Computed values

When Sc3Ru2Cu [P4/mmm] (on the lattice of Ti3Ru2Cu) is calculated with HSE12, the calculated energy gap is 0.0 eV. We ran GGA-PBEsol on the (210) face of cubic RhSi [#198] and found that its surface energy γ is 1.9 J/m2. When a-Sn-In-Hf-Zn-O (cation ratio Sn:In:Hf:Zn = 55:24:14:7) is calculated with r2SCAN with HSE06's shift (remark: a learned potential made the glass), the calculated Tauc optical gap is 2.725 eV and the index of refraction (n) for 633 nm light is 2.052. We ran a learned potential, harmonic, on a structure that the potential relaxed and DFT didn't on tetragonal NiTaNbO6 [#113] and found that its wavenumber of the lowest-lying q = 0 optical phonon computed with an ML potential (negative for an unstable mode) is -77 cm⁻¹, its highest Γ-point phonon frequency without LO-TO splitting (machine-learning potential) is 891 cm⁻¹, its lowest phonon frequency at cell-doubling wavevectors from a machine-learning potential (negative if imaginary) is -78 cm⁻¹, its wavenumber of the largest imaginary mode from a machine-learned force field (written as negative, 0 if absent) is -78 cm⁻¹ and its highest phonon wavenumber calculated with a machine-learning force field is 895 cm⁻¹.